Compound	Space group	Case	Method	Remark	Result
Ba3Sr3Sb2N2	P63/mmc	C on N's site	r2SCAN+rVV10 with HSE06 band edges	-	zero-phonon line energy E_ZPL for capture of a hole by the defect with charge -1 0.84 eV; relaxation energy for hole capture in charge state -1 0.32 eV; average phonon energy for hole capture in charge state -1 26 meV; lower-bound Huang-Rhys factor for capture of a hole by the defect with charge -1 12.0; classical barrier height Eb for nonradiative h⁺ capture at q = -1 0.22 eV; peak photon energy emitted if hole capture by the -1 charge state is radiative 0.52 eV
OII-HfO₂	-	Eu(Hf)	r2SCAN with HSE06 band edges	-	zero-phonon line energy E_ZPL for capture of a hole by the defect with charge -2 3.89 eV; relaxation energy for hole capture in charge state -2 0.58 eV; average phonon energy for hole capture in charge state -2 69 meV; lower-bound Huang-Rhys factor for capture of a hole by the defect with charge -2 8.5; classical barrier height Eb for nonradiative h⁺ capture at q = -2 4.73 eV; peak photon energy emitted if hole capture by the -2 charge state is radiative 3.31 eV
VBiCa₂O₆	Cmc2₁	Vac(O), site 8b at 0.15 0.5 0.75	r2SCAN with HSE06 band edges	further charges may be stable	zero-phonon line energy E_ZPL for capture of a hole by the defect with charge 0 2.23 eV; relaxation energy for hole capture in charge state 0 0.87 eV; average phonon energy for hole capture in charge state 0 43 meV; lower-bound Huang-Rhys factor for capture of a hole by the defect with charge 0 20.4; classical barrier height Eb for nonradiative h⁺ capture at q = 0 0.52 eV; peak photon energy emitted if hole capture by the 0 charge state is radiative 1.35 eV
CuSi₂P₃	Cc	As(Si), site 4a at 0.48 0.08 0.5	r2SCAN with HSE06 band edges	-	zero-phonon line energy E_ZPL for capture of a hole by the defect with charge 0 0.81 eV; relaxation energy for hole capture in charge state 0 0.16 eV; average phonon energy for hole capture in charge state 0 38 meV; lower-bound Huang-Rhys factor for capture of a hole by the defect with charge 0 4.1; classical barrier height Eb for nonradiative h⁺ capture at q = 0 0.68 eV; peak photon energy emitted if hole capture by the 0 charge state is radiative 0.65 eV
KBOF2	P21/c	Be on B's site, site 4e at 0.08 0.15 0.18	r2SCAN with HSE06 band edges	-	zero-phonon transition energy for electron capture by the q = 0 defect 5.87 eV; lattice relaxation energy for electron capture by the 0 charge state 2.16 eV; mean phonon energy ħω for electron capture at q = 0 88 meV; lower bound on the HR factor for electron capture at charge 0 24.7; classical barrier for nonradiative electron capture in the 0 charge state 1.59 eV; free-to-bound emission peak (radiative electron capture, initial q = 0) 3.71 eV
Ga₂Na₈O₇	P2₁/c	Na(Ga), site 4e at 0.19 0.72 0.15	r2SCAN with HSE06 band edges	further charges may be stable	zero-phonon line energy E_ZPL for capture of a hole by the defect with charge -2 2.35 eV; relaxation energy for hole capture in charge state -2 0.72 eV; average phonon energy for hole capture in charge state -2 40 meV; lower-bound Huang-Rhys factor for capture of a hole by the defect with charge -2 17.9; classical barrier height Eb for nonradiative h⁺ capture at q = -2 0.92 eV; peak photon energy emitted if hole capture by the -2 charge state is radiative 1.63 eV
brannerite-type V₂MgO₆	-	Vac(O), site 4i at 0.35 0 0.89	r2SCAN with HSE06 band edges	further charges may be stable	zero-phonon line energy E_ZPL for capture of a hole by the defect with charge +1 2.44 eV; relaxation energy for hole capture in charge state +1 0.59 eV; average phonon energy for hole capture in charge state +1 93 meV; lower-bound Huang-Rhys factor for capture of a hole by the defect with charge +1 6.3; classical barrier height Eb for nonradiative h⁺ capture at q = +1 1.45 eV; peak photon energy emitted if hole capture by the +1 charge state is radiative 1.85 eV
monoclinic ZrO₂	P2₁/c	V(O), site 4e at 0.43 0.17 0.66	r2SCAN with HSE06 band edges	further charges may be stable	zero-phonon line energy E_ZPL for capture of a hole by the defect with charge +1 3.55 eV; average phonon energy for hole capture in charge state +1 53 meV; peak photon energy emitted if hole capture by the +1 charge state is radiative 2.53 eV
InZn₃CuS₅	P1	V(S), site 1a at 0.37 0.2 0.4	r2SCAN with HSE06 band edges	further charges may be stable	zero-phonon line energy E_ZPL for capture of a hole by the defect with charge +1 1.40 eV; classical barrier height Eb for nonradiative h⁺ capture at q = +1 0.02 eV
δ′-SrSiO₃	-	N(O), site 4e at 0.32 0.06 0.54	r2SCAN with HSE06 band edges	-	zero-phonon transition energy for electron capture by the q = 0 defect 4.28 eV; lattice relaxation energy for electron capture by the 0 charge state 1.36 eV; mean phonon energy ħω for electron capture at q = 0 82 meV; lower bound on the HR factor for electron capture at charge 0 16.7; free-to-bound emission peak (radiative electron capture, initial q = 0) 2.92 eV
SrS₂	I4/mcm	Br(S)	r2SCAN with HSE06 band edges	-	zero-phonon transition energy for electron capture by the q = 0 defect 1.35 eV; lattice relaxation energy for electron capture by the 0 charge state 0.67 eV; mean phonon energy ħω for electron capture at q = 0 25 meV; lower bound on the HR factor for electron capture at charge 0 26.5; classical barrier for nonradiative electron capture in the 0 charge state 0.17 eV; free-to-bound emission peak (radiative electron capture, initial q = 0) 0.68 eV
CaAl2Si2-type Mg₂BaAs₂	-	V(Ba)	r2SCAN+rVV10 with HSE06 band edges	further charges may be stable	zero-phonon transition energy for electron capture by the q = -1 defect 1.16 eV